Computed values

| Compound | Space group | System | Theory | Remark | Result |
|---|---|---|---|---|---|
| Cs2Mo3O9(SeO3) | P63 | - | r2SCAN | - | phonon cut-off frequency ν_max 979 cm⁻¹; maximum longitudinal phonon frequency at the Gamma point 979 cm⁻¹; average phonon frequency 360 cm⁻¹; Debye temp. (from avg. phonon frequency) 691 K; largest gap in the phonon spectrum 137 cm⁻¹; zero-point energy (ZPE) 66.9 meV/atom |
| Ca₅STe₄ | Immm | - | r2SCAN+rVV10 | - | hole effective mass along the a axis 0.23 mₑ; c-axis hole effective mass 0.83 mₑ; hole effective mass along the b axis 0.87 mₑ |
| Sc2ZnGeO6 | R3 | +1.8% shear strain between [11-20] and [1-100] | rigid-ion Morse (force field) | - | strain energy 1.098 meV/atom; shear component of the stress tensor 1.815 GPa |
| orthorhombic antiperovskite Ba₃GeO | - | free holes | r2SCAN + spin-orbit coupling | The undoped crystal's own electrons and holes change the coefficient by 10 μV/K or more up to 10¹⁹ per cm³ at 600 K and up to 10²⁰ at 900 K, and the second set's often at heavier doping and lower temperature too. Those values hang on the gap, and on giving electrons and holes the same relaxation time. r2SCAN usually makes a gap too narrow. HSE06 gives these bands a gap of 0.57 eV | Seebeck coefficient (1e+18 cm⁻³ doping, 900 K) 14 uV/K; Seebeck coefficient (1e+19 cm⁻³ doping, 900 K) 179 uV/K; Seebeck coefficient (1e+20 cm⁻³ doping, 900 K) 314 uV/K; Seebeck coefficient (1e+21 cm⁻³ doping, 900 K) 142 uV/K |
| CrF₄Mg | C2/c | - | r2SCAN+U | - | electron effective mass along a direction 25° from [101] 3.2 mₑ; electron effective mass along b 14 mₑ; electron effective mass along a direction 19° from [10−1] 18 mₑ |
| CaRhSi₄ | C2/m | - | r2SCAN | - | product of resistivity and electron mean free path along the least favourable axis 37.8 ×10⁻¹⁶ Ω m² |
| AgGa₂Sc₃ | P-3m1 | - | r2SCAN | metallic, and in good metals electrons carry most of the heat | ratio of bulk modulus to shear modulus 2.52; longitudinal wave speed c_L 4.91 km s⁻¹; transverse sound velocity 2.50 km s⁻¹; average sound speed v_avg 2.81 km s⁻¹; Θ_D 312 K; amorphous limit of the lattice thermal conductivity 0.77 W/(m·K) |
| B₄NbTaW₂ | Pmm2 | - | r2SCAN | - | partial DOS of Ta 5d states at E_F per eV and Ta atom 0.53; partial DOS of Nb 4d states at E_F per eV and Nb atom 0.62; partial DOS of W 5d states at E_F per eV and W atom 0.58; partial DOS of B 2p states at E_F per eV and B atom 0.090 |
| AgMg(110) on MgSiN2(100) (β-NaFeO2 structure) | - | - | r2SCAN+rVV10 with HSE06 band edges | - | E_c − E_F at the interface 3.32 eV |
| Ge₅Si₁₁ | P1 | - | r2SCAN | - | 11 component of the elastic stiffness tensor in Voigt notation 184 GPa; 12 component of the elastic stiffness tensor in Voigt notation 37.5 GPa; 13 component of the elastic stiffness tensor in Voigt notation 46.1 GPa; 22 component of the elastic stiffness tensor in Voigt notation 191 GPa; 23 component of the elastic stiffness tensor in Voigt notation 39.5 GPa; 33 component of the elastic stiffness tensor in Voigt notation 182 GPa |
| BaF₆Ni | R-3m | - | r2SCAN+U | - | size of the Ni NMR quadrupolar coupling C_Q 0.718 MHz; maximum nickel nuclear quadrupole resonance (NQR) frequency 0.359 MHz; electric field gradient (EFG) V_zz at fluorine nuclei 20.7 ×10²¹ V/m²; η_Q(F) 0.15 |
| CsF5 | P63/mmc | - | r2SCAN shifted to the HSE06 gap | - | lowest photon energy with direct absorption coefficient α_dir ≥ 10 μm⁻¹ 5.07 eV; direct absorption coefficient at 589 nm 0.00 per μm; limiting efficiency of a 0.5-micrometre-thick solar cell based on the direct absorption spectrum 0.0 % |
| GaAl3O6 | P-1 | Al on Ga's site, in the growth that favours it most | r2SCAN with HSE06 band edges | - | energy of formation for net charge 0 with the electron chemical potential at the VBM -0.02 eV |
| N₆YZr₅ | P-3m1 | - | r2SCAN | - | cell volume per atom 12.4 Å³/atom |
| Ga₂H₄MgO₈Pb | P-1 | - | HSE06+D3 | - | magnetic moment 0.00 Bohr magnetons per atom |
| GaIrMnO₆ | C2/c | - | r2SCAN+U | - | root-mean-square displacement of manganese atoms along a at 298 K 0.070 Å; b-axis RMS displacement of Mn at 298 K 0.056 Å; rms displacement of Mn along c at 298 K 0.070 Å; root-mean-square displacement of gallium atoms along a at 298 K 0.060 Å; b-axis RMS displacement of Ga at 298 K 0.059 Å; rms displacement of Ga along c at 298 K 0.083 Å |
| Zr3Pd2Al | P4/mmm | - | r2SCAN | - | CIE 1976 lightness 77; a* value 1; CIELAB b* 4; chroma (C*_ab) 4 |
| AgBaCu | I-4m2 | - | r2SCAN | - | real part ε_1 of the complex permittivity for 633 nm light -11; absorptive part ε_2 of the complex permittivity for 633 nm light 14 |
| BaIn₂Y | P4/mmm | - | r2SCAN+SOC | - | density of electronic states g(E) within roughly 0.2 eV on either side of the Fermi level 0.628 states/eV per atom; mean Fermi velocity ⟨v_F⟩ 4.908 10⁵ m/s |
| Si2ON2 | Cmc21 | S on O's site, in the growth that favours it most | r2SCAN with HSE06 band edges | - | energy of formation for net charge -1 with the electron chemical potential at the VBM 7.18 eV; energy of formation for net charge -2 with the electron chemical potential at the VBM 12.67 eV; energy of formation for net charge -3 with the electron chemical potential at the VBM 19.82 eV |
| KN₃O₁₀Ti | P2₁ | - | HSE06 | - | calculated E_g^dir 4.22 eV |
| trigonal SrMg₂N₂(0001)/rhombohedral MgPSe₃(0001) interface | - | - | r2SCAN+rVV10 | - | W_sep 0.471 J/m^2; closest atomic contact across the interface 2.85 Å; interfacial dipole -0.430 eV |
| C₃OTi₄(0001) surface | R-3m | outermost layer half a layer of O, subsurface Ti | r2SCAN | - | workfunction 4.45 eV |
| GaO₄Ta | Pnc2 | - | r2SCAN | - | VB1–VB2 splitting 0.19 eV |
| Ag₄Ga₄Y₃ | Immm | - | r2SCAN | - | shortest Ga–Ga bond length 2.57 Å; nearest-neighbour Ag–Ga distance 2.59 Å; nearest-neighbour Y–Ga distance 3.12 Å; nearest-neighbour Y–Ag distance 3.13 Å |
| Al₃Ga₃N₂P₄ | P3m1 | (11-20) biaxial strain, ε = -2.4% | PBEsol | - | cell volume per atom 16.3 Å³/atom |
| Au₃BaCd₂ | Cmcm | - | r2SCAN | - | density 10.60 g cm⁻³; formation energy with respect to competing phases 8 meV/atom; E_coh 2.92 eV per atom; electronic density of states at the Fermi level N(E_F) 0.39 per eV per atom |
| GaMgPd₄Sc₂ | P4/mmm | - | r2SCAN | - | electric field gradient (EFG) V_zz at magnesium nuclei 0.05 ×10²¹ V/m²; η_Q(Mg) 0.00; size of the Mg NMR quadrupolar coupling C_Q 0.243 MHz; maximum magnesium nuclear quadrupole resonance (NQR) frequency 0.073 MHz; electric field gradient (EFG) V_zz at palladium nuclei 2.31 ×10²¹ V/m²; η_Q(Pd) 0.70 |
| L21 Co₂CrSi | - | - | r2SCAN + spin-orbit coupling | - | magnetization due to electron spin 1.07 T |
| K₂MgO₆Pu | Fm-3m | - | r2SCAN | - | ΔE to next CB 1.03 eV; effective mass (holes) 13 mₑ; valence-band density-of-states effective mass 38 mₑ; effective valence band density of states (300 K) 5.9e+21 cm⁻³; VB1–VB2 splitting 0.00 eV |
| HfO2 | Pca21 | Zr on Hf's site next to a vacancy of Hf | r2SCAN | Zr_Hf–v_Hf(-4) may not be converged; Zr_Hf–v_Hf can rearrange into a lower defect | metastable trap level E_t − E_v (3−/4−) 1.04 eV |
| PbBi | P4/nmm | - | optB86b-vdW | - | cell volume per atom 31.9 Å³/atom |